## Hf2In2C (R-3m)
r²SCAN results
single-crystal elastic constant C11: 221 GPa
single-crystal elastic constant C12: 54.9 GPa
single-crystal elastic constant C13: 48.2 GPa
single-crystal elastic constant C33: 259 GPa
single-crystal elastic constant C44: 34.8 GPa
single-crystal elastic constant C14: 12.8 GPa

## FeCoP2 (Pmn21, no. 31)
r²SCAN results
single-crystal elastic constant C44: 154 GPa
single-crystal elastic constant C55: 152 GPa
single-crystal elastic constant C66: 136 GPa

## NiAsO2 (P1, no. 1)
r2SCAN+U results
single-crystal elastic constant C44: 49.4 GPa
single-crystal elastic constant C55: 38.5 GPa
single-crystal elastic constant C66: 27.8 GPa
single-crystal elastic constant C14: -0.6 GPa
single-crystal elastic constant C15: 23.7 GPa
single-crystal elastic constant C16: -5.7 GPa

## BaSrAuIn (Amm2, no. 38)
r²SCAN results
single-crystal elastic constant C44: 10.1 GPa
single-crystal elastic constant C55: 13.0 GPa
single-crystal elastic constant C66: 13.7 GPa

## CaLa2YSb4 (P2/m, no. 10)
r2SCAN+rVV10 results
single-crystal elastic constant C11: 81.2 GPa
single-crystal elastic constant C12: 31.7 GPa
single-crystal elastic constant C13: 45.4 GPa
single-crystal elastic constant C22: 85.2 GPa
single-crystal elastic constant C23: 46.1 GPa
single-crystal elastic constant C33: 70.8 GPa

## Bi2MoO6 (Pbca, no. 61)
r²SCAN results
single-crystal elastic constant C44: 30.2 GPa
single-crystal elastic constant C55: 70.0 GPa
single-crystal elastic constant C66: 98.4 GPa

## NaPTeO5 (P-1, no. 2)
r²SCAN results
single-crystal elastic constant C45: 3.9 GPa
single-crystal elastic constant C46: 7.8 GPa
single-crystal elastic constant C56: -2.1 GPa

## ScNiRhAl (F-43m, no. 216)
r²SCAN results
single-crystal elastic constant C11: 166 GPa
single-crystal elastic constant C12: 155 GPa
single-crystal elastic constant C44: 79.3 GPa

## Na2Dy2B2TeO10 (P21/c, no. 14)
r²SCAN results
single-crystal elastic constant C11: 167 GPa
single-crystal elastic constant C12: 86.5 GPa
single-crystal elastic constant C13: 65.1 GPa
single-crystal elastic constant C22: 196 GPa
single-crystal elastic constant C23: 67.6 GPa
single-crystal elastic constant C33: 203 GPa

## Y2FeCuC (P4/mmm, no. 123)
r²SCAN results
single-crystal elastic constant C11: 214 GPa
single-crystal elastic constant C12: 37.5 GPa
single-crystal elastic constant C13: 29.6 GPa
single-crystal elastic constant C33: 278 GPa
single-crystal elastic constant C44: 37.5 GPa
single-crystal elastic constant C66: 40.9 GPa

## CoFeO(PO4) (Pnma)
r2SCAN+U results
single-crystal elastic constant C11: 202 GPa
single-crystal elastic constant C12: 102 GPa
single-crystal elastic constant C13: 135 GPa
single-crystal elastic constant C22: 299 GPa
single-crystal elastic constant C23: 112 GPa
single-crystal elastic constant C33: 179 GPa

## NbW2MoS8 (Pmm2, no. 25)
r2SCAN+rVV10 results
single-crystal elastic constant C11: 233 GPa
single-crystal elastic constant C12: 9.4 GPa
single-crystal elastic constant C13: 59.1 GPa
single-crystal elastic constant C22: 55.6 GPa
single-crystal elastic constant C23: 9.7 GPa
single-crystal elastic constant C33: 232 GPa

## Au(AsF6)F (P21/c, no. 14)
r2SCAN+rVV10 results
single-crystal elastic constant C44: 9.1 GPa
single-crystal elastic constant C55: 8.6 GPa
single-crystal elastic constant C66: 3.2 GPa
single-crystal elastic constant C15: 1.6 GPa
single-crystal elastic constant C25: 1.4 GPa
single-crystal elastic constant C35: -13.1 GPa

## Sr2Ru2Si2B (C2/m, no. 12)
r²SCAN results
single-crystal elastic constant C44: 46.2 GPa
single-crystal elastic constant C55: 37.6 GPa
single-crystal elastic constant C66: 39.9 GPa
single-crystal elastic constant C15: -0.7 GPa
single-crystal elastic constant C25: 8.4 GPa
single-crystal elastic constant C35: -22.0 GPa

## MoRuSi (Pnma)
r²SCAN results
single-crystal elastic constant C11: 356 GPa
single-crystal elastic constant C12: 261 GPa
single-crystal elastic constant C13: 156 GPa
single-crystal elastic constant C22: 303 GPa
single-crystal elastic constant C23: 230 GPa
single-crystal elastic constant C33: 461 GPa

## V2Te2O9 (P21/c, no. 14)
r²SCAN results
single-crystal elastic constant C11: 97.9 GPa
single-crystal elastic constant C12: 12.7 GPa
single-crystal elastic constant C13: 13.9 GPa
single-crystal elastic constant C22: 55.0 GPa
single-crystal elastic constant C23: 23.3 GPa
single-crystal elastic constant C33: 59.6 GPa

## LiMoS2 (P-1, no. 2)
r²SCAN results
single-crystal elastic constant C11: 118 GPa
single-crystal elastic constant C12: 42.1 GPa
single-crystal elastic constant C13: 40.7 GPa
single-crystal elastic constant C22: 216 GPa
single-crystal elastic constant C23: 52.5 GPa
single-crystal elastic constant C33: 209 GPa

## Sr2PdPtAl4 (Amm2)
r²SCAN results
single-crystal elastic constant C44: 26.6 GPa
single-crystal elastic constant C55: 29.4 GPa
single-crystal elastic constant C66: 62.9 GPa

## Ti(AsO4)F (C2/c, no. 15)
r²SCAN results
single-crystal elastic constant C11: 234 GPa
single-crystal elastic constant C12: 44.1 GPa
single-crystal elastic constant C13: 75.1 GPa
single-crystal elastic constant C22: 56.0 GPa
single-crystal elastic constant C23: 21.0 GPa
single-crystal elastic constant C33: 162 GPa

## AgBi2Se4 (C2/m, no. 12)
r2SCAN+rVV10 results
single-crystal elastic constant C11: 66.4 GPa
single-crystal elastic constant C12: 37.1 GPa
single-crystal elastic constant C13: 33.8 GPa
single-crystal elastic constant C22: 88.6 GPa
single-crystal elastic constant C23: 32.3 GPa
single-crystal elastic constant C33: 44.2 GPa

## Hg3S2I2 (Imma)
r2SCAN+rVV10 results
single-crystal elastic constant C11: 30.2 GPa
single-crystal elastic constant C12: 20.6 GPa
single-crystal elastic constant C13: 22.2 GPa
single-crystal elastic constant C22: 25.2 GPa
single-crystal elastic constant C23: 18.7 GPa
single-crystal elastic constant C33: 29.1 GPa

## Zr3RhAu2Al3 (P-62m, no. 189)
r²SCAN results
single-crystal elastic constant C11: 229 GPa
single-crystal elastic constant C12: 96.5 GPa
single-crystal elastic constant C13: 121 GPa
single-crystal elastic constant C33: 214 GPa
single-crystal elastic constant C44: 97.2 GPa

## Ir2Pd3 (R-3m, no. 166)
r²SCAN results
single-crystal elastic constant C11: 428 GPa
single-crystal elastic constant C12: 186 GPa
single-crystal elastic constant C13: 149 GPa
single-crystal elastic constant C33: 404 GPa
single-crystal elastic constant C44: 77.2 GPa
single-crystal elastic constant C14: -28.4 GPa

## Ca3Ag4Si4 (Immm, no. 71)
r²SCAN results
single-crystal elastic constant C44: 40.5 GPa
single-crystal elastic constant C55: 26.9 GPa
single-crystal elastic constant C66: 34.4 GPa